DFT results

Nb0.75Ta0.25ON in No. 14, chemically disordered alloy; HSE06; calculated Eg (with SOC) 2.80 eV; calculated minimum direct energy gap 2.96 eV; calculated Eg bowing factor 0.29 eV
silver monoiodide in No. 216; r2SCAN+rVV10; calculated Eg (with SOC) 1.53 eV [experiment: band gap = 2.8 eV (zincblende)]